Simulation summary

Compound & Space group & Functional & Heat of formation [eV per atom] & experiment \\
\hline
PdPtP4 & P21/c, #14 & r2SCAN+rVV10 & -0.58 & - \\
AlB2-type ZrB2 & - & PET-OMat-S (machine-learned potential) & -0.99 & formation enthalpy = -320.6 kJ/mol (298 K) \\
NaHgMnF6 & P21 & r2SCAN+U+rVV10 & -2.44 & - \\
KNa2Au3Se3 & P21/m, #11 & r2SCAN+rVV10 & -0.71 & - \\
LuNi2B2C & I4/mmm & PBE & -0.51 & - \\
MgAsP & Pna21, #33 & r2SCAN & -0.41 & - \\
LuAuGe & P63mc, #186 & PET-OMAD-S (machine-learned potential) & -0.79 & - \\
Cs3Ag3F13 & P1, #1 & r2SCAN & -1.82 & - \\